Computed values

A neutral Nb vacancy (V<sub>Nb</sub>) in orthorhombic Co1 Nb1 P1 (space group Pnma) (Nb-rich chemical potentials) was studied in r2SCAN meta-GGA, where its unrelaxed formation energy equals 2.27 eV and its change of net moment equals -3.6 μB.
Within r2SCAN meta-GGA, hexagonal Fe1 Ge1 Sc1 (space group P-62m) is found to have an elastic constant (C11) of 201 GPa, an elastic constant (C12) of 58.7 GPa, an elastic constant (C13) of 66.5 GPa, an elastic constant (C33) of 216 GPa and an elastic constant (C44) of 77.5 GPa.
rhombohedral Bi1 Mg2 Pd4 Sn1 (space group R-3m) was studied in r2SCAN meta-GGA, where its bulk modulus equals 109 GPa.
rhombohedral Li6 O6 Te1 (space group R-3) (temperature: 300 K) was studied in r2SCAN meta-GGA, where its lattice thermal conductivity within one 100 nm grain (a) equals 3.4 W/(m K), its lattice thermal conductivity within one 100 nm grain (b) equals 3.4 W/(m K) and its lattice thermal conductivity within one 100 nm grain (c) equals 3.0 W/(m K).
Y2SiAs (space group Cmcm) was studied in r2SCAN meta-GGA, where its wavelength (dip in reflectance) equals 620 nm and its reflectance (dip in reflectance) equals 32 %.
Within r²SCAN+rVV10, a CdZnTe<sub>2</sub> (001) [P-4m2] [zincblende (100)]/GaSb (100) [F-43m] stack, fit 2 (remark: not checked against measurements) is found to have a valence offset (film less substrate) of -0.48 eV and a conduction offset (film less substrate) of 0.34 eV.
monoclinic As3 Cu2 Mg3 O12 (space group C2/c) was studied in r2SCAN meta-GGA, where its elastic constant (C46) equals 7.4 GPa.
RbGaSn3 (space group I4mm) was studied in r²SCAN+rVV10, where its formation energy equals -0.17 eV per atom.